First-principles data

Ca2ZrSnO6 [I4/m] was studied in SevenNet-0 (machine-learned potential), where its volume of the unit cell equals 266.0 Å³ and its number of formula units Z equals 2.
MgSrSbF [R-3m, rhombohedral] was studied in r²SCAN+rVV10, where its volume of the unit cell (hexagonal axes) equals 600.2 Å³ and its number of atoms in the cell equals 24.
Within r²SCAN, Zn<sub>3</sub>Pd<sub>2</sub>Ti [P4mm, tetragonal] is found to have a volume of the unit cell (Z = 1) of 87.06 Å³.
Within LDA, Na2PdF6 [Fm-3m] is found to have a volume of the unit cell (Z = 4) of 424.1 Å³.
Within rev-vdW-DF2, SnNi<sub>6</sub>Hf [P-6m2, hexagonal] is found to have a volume of the unit cell of 101.6 Å³ and a number of atoms in the cell of 8.
Al<sub>5</sub>Cu<sub>2</sub> [P6<sub>3</sub>/mmc, hexagonal] was studied in GGA-PBE, where its volume of the unit cell (28 atoms) equals 424.3 Å³.
MgLiH<sub>3</sub> [R-3, rhombohedral] was studied in HSE, where its volume of the unit cell (hexagonal axes) equals 284.4 Å³ and its number of formula units Z equals 6.
CoCuO<sub>3</sub> [R32, rhombohedral] was studied in r²SCAN+U, where its volume of the unit cell (hexagonal axes, 30 atoms) equals 270.0 Å³.
Y5HfN6 [C2/m] was studied in MACE-MPA-0 (machine-learned potential), where its volume of the unit cell equals 339.4 Å³ and its number of formula units Z equals 2.
Within PET-MAD-S 1.6 (machine-learned potential), Rb$_{2}$PbSnI$_{6}$ [#123] is found to have a volume of the unit cell of 491.9 Å³ and a number of atoms in the cell of 10.
Mo3Se4 [R-3] was studied in GFN1-xTB (tight binding), where its volume of the unit cell (hexagonal axes, Z = 6) equals 961.4 Å³.
Within r²SCAN, FeCuAl2 [Fm-3m] is found to have a volume of the unit cell (16 atoms) of 201.3 Å³.
Within PET-OMat-S (machine-learned potential), SiSn [Fm-3m, cubic] is found to have a volume of the unit cell of 181.3 Å³, a number of formula units Z of 4 and a volume per atom of 22.67 Å³.
Within r²SCAN, Cu<sub>3</sub>Mg<sub>2</sub>Ca [P6<sub>3</sub>/mmc, hexagonal] is found to have a volume of the unit cell of 215.5 Å³ and a number of atoms in the cell of 12.
Within GGA-PBE, Fe<sub>4</sub>As [P-43m, cubic] is found to have a volume of the unit cell of 77.00 Å³ and a number of atoms in the cell of 5.
rocksalt CaSe [Fm-3m, cubic] was studied in SevenNet-l3i5 (machine-learned potential), where its volume of the unit cell (Z = 4) equals 212.5 Å³.